| crystal | space group | functional | result |
|---|---|---|---|
| Ti₂Te₃ | C2/m | PBEsol | cell volume V 467.2 Å³; number of formula units Z 4 |
| WNb₃C₂N₂ | Pm | r2SCAN | cell volume V 87.41 Å³; number of atoms in the cell 8 |
| Cu₂ZnB₂S₅ | C2 | HSEsol | cell volume V 296.2 Å³; number of atoms in the cell 20; volume per atom 14.81 Å³ |
| Al₂AsSbO₈ | Cmmm | PBEsol | cell volume V (Z = 2) 232.2 Å³ |